Computed values

- GaSc2N3 (#139): PET-OMat-S (machine-learned potential) volume of the conventional unit cell 132.9 Å³, number of formula units Z 2
- Mo3WN4 (#10): DFT (PBEsol) volume of the conventional unit cell 78.76 Å³, number of formula units Z 1
- bismuth oxysulfide (Bi2O2S) (#164): PET-OMAD-S (machine-learned potential) volume of the conventional unit cell 90.69 Å³, number of formula units Z 1
- W7Ta (#229): DFT (r2SCAN) volume of the conventional unit cell (Z = 2) 257.7 Å³